{"formula": "rock-salt GaTe", "sg": "Fm-3m", "xc": "anisotropic Eliashberg theory in r2SCAN", "superconducting temperature by anisotropic Eliashberg theory in r2SCAN [K]": 3.4}
{"formula": "palladium boride (Pd3B)", "sg": "Pnma", "xc": "anisotropic Eliashberg theory in r2SCAN", "superconducting temperature by anisotropic Eliashberg theory in r2SCAN [K]": 0.0}